DFT results

AgHfSc2 (space group #123) was studied in DFT (r2SCAN), where its E above hull equals 46 meV per atom, its crystal binding energy relative to isolated atoms equals 4.42 eV per atom, its total density of states (TDOS) at E_F equals 0.96 per eV per atom, its unenhanced Sommerfeld coefficient γ equals 9.04 mJ/(mol K²), its calculated density equals 7.26 g/cc and its spin-orbit-corrected formation energy per atom equals -0.106 eV per atom. Within PBEsol+DMFT, CoSn2 (cobalt distannide) (space group #140) is found to have an electronic heat capacity coefficient of 4.692 mJ/(mol K²).